Crystal & Space group & Case & Theory & Result \\
\hline
(311)-oriented InAuZr surface & F$\bar{4}$3m, no. 216 & outermost layer In, subsurface Zr & r2SCAN & WF 3.94 eV \\
bixbyite yttria & - & N$_\text{O}$ & r2SCAN & metastable trap level E$_{t}$ − E$_{v}$ (4+/3+) 0.43 eV; metastable trap level E$_{t}$ − E$_{v}$ (3+/2+) 0.45 eV; metastable trap level E$_{t}$ − E$_{v}$ (2+/1+) 1.24 eV; metastable trap level E$_{t}$ − E$_{v}$ (1+/0) 0.58 eV \\
AlMg$_{2}$AgSe$_{4}$ & I$\bar{4}$2m, no. 121 & Se 3d core level, reference: 2H-NbSe2, in space group 194 & r2SCAN & BE relative to the VBM 53.28 eV; XPS chemical shift 0.18 eV; ΔBE (initial-state contribution) -0.92 eV; relaxation contribution to the binding energy shift 1.10 eV \\
TaLiO$_{2}$ & P6$_{3}$/mmc, no. 194 & T = 300 K & r2SCAN & κ$_{L}$ 27 W/mK; phonon thermal conductivity of the isotopically pure crystal 27 W/mK; lattice thermal conductivity κ$_{L}$ for 100 nm grains 18 W/mK; thermal diffusivity due to phonons 8.1 mm²/s; isochoric heat capacity per unit volume 3.30 MJ/(m³ K); anharmonic phonon line width in % of frequency (heat-capacity-weighted average) 1.6 \\